Simulation summary

We ran r²SCAN on orthorhombic Al1 Fe1 Mn1 (Pnma, #62) and found that its field gradient Vzz (Mn) is 2.55 ×10²¹ V/m², its field gradient's asymmetry (Mn) is 0.64, its quadrupole coupling size (Mn) is 20.3 MHz, its highest NQR line (Mn) is 5.70 MHz, its field gradient Vzz (Fe) is 5.21 ×10²¹ V/m² and its field gradient's asymmetry (Fe) is 0.09. We ran PBEsol on the point defect v_Co^{0} (4-fold site) in trigonal Co1 Ge1 Pt1 (P3m1, #156) (calculated in a cell of 36 atoms) (remark: doubtful) and found that its net spin moment of the cell is 0.346 μB. We ran r²SCAN on YAu (Cmcm) and found that its vibrational free energy (50 K) is 18 meV/atom, its vibrational free energy (100 K) is 11 meV/atom, its vibrational free energy (200 K) is -19 meV/atom, its vibrational free energy (298 K) is -59 meV/atom, its vibrational free energy (600 K) is -229 meV/atom and its vibrational free energy (1000 K) is -515 meV/atom. We ran r2SCAN+rVV10 on a LiF (100)/AgScSe2 (0001) stack and found that its work of separation is 0.39 J/m², its shortest distance across is 2.41 Å and its interface dipole is -0.65 eV. When monoclinic Ag1 Cl6 Cs1 Ru1 (C2, #5) is calculated with r2SCAN+rVV10, the energy above hull is 80 meV/atom, the cohesive energy is 3.16 eV/atom and the density is 3.26 g/cm³. When AlB2-type scandium diboride (uniaxial strain ε = +3% along [0001]) is calculated with SevenNet-0 (machine-learned potential) (remark: without LO-TO splitting), the highest zone-center phonon frequency is 602 cm⁻¹. When amorphous P11Se89 is calculated with r2SCAN+rVV10 (remark: a learned potential made the glass; this method failed its lab check; its conductivities tend to be low), the Allen-Feldman thermal conductivity (100 K) is 0.126 W/(m K), the Allen-Feldman thermal conductivity (150 K) is 0.132 W/(m K), the Allen-Feldman thermal conductivity (200 K) is 0.134 W/(m K), the Allen-Feldman thermal conductivity (250 K) is 0.135 W/(m K), the Allen-Feldman thermal conductivity (400 K) is 0.137 W/(m K) and the Allen-Feldman thermal conductivity (500 K) is 0.137 W/(m K). We ran HSE06 on Hf3Ni4Bi4 (I-42m) and found that its calculated band gap is 0.56 eV. When monoclinic Cu2 Mg1 S2 Se2 Si1 (C2, #5) is calculated with r²SCAN, the largest shear thickness coupling k2 is 1.3 %, the largest clamped film e31f is 0.23 C/m² and the largest harvesting figure is 0.7 GPa. When the (100) facet of tetragonal Hg5 Mn2 (P4/mbm, #127) (4.9 Å thick) is calculated with PBEsol, the work function is 4.28 eV. We ran r2SCAN+rVV10 on orthorhombic Ba2 Bi1 Sb1 (Amm2, #38) and found that its absorption of a small sphere in water (400 to 700 nm) is 9.9 μm²/μm³ and its absorption of a small sphere in water (700 to 1350 nm) is 2.4 μm²/μm³. When monoclinic Bi1 Mg1 N4 Sb1 Zn1 (Pc, #7) ((001) in-plane biaxial strain of -1%) is calculated with r²SCAN, the volume is 14.8 Å³ per atom. When tetragonal Sc4 Zn1 (I4/mmm, #139) is calculated with r²SCAN, the mean ε2 of the transitions between bands from 800 to 2500 nm is 30.1, the mean absorption of a small sphere in water from 700 to 1350 nm is 8.2 μm² per μm³ and the mean absorption of a small sphere in water from 400 to 700 nm is 21.0 μm² per μm³. When the (101) surface of Ti3B4 (Immm) (ending in Ti over B and B) is calculated with r²SCAN, the work function is 3.77 eV. When In2Te3 (Imm2) is calculated with GW (G0W0 from r2SCAN), the calculated least direct gap is 1.17 eV, the quasiparticle weight at valence top is 0.74, the quasiparticle weight at conduction bottom is 0.78, the calculated band gap with spin-orbit coupling is 1.09 eV and the calculated least direct gap with spin-orbit coupling is 1.09 eV. When In2Te3 (F-43m) is measured, the smallest direct gap is 1.14 eV (298 K). When In2Te3 (sphalerite, high-temperature, F-43m) is measured, the band gap is 1.0 eV (298 K, approximate). When monoclinic Co1 Ir1 Ni2 Rh1 (P21/m, #11) is calculated with r2SCAN + SOC, the orbital moments (spins along b, Co) is 0.079 μB.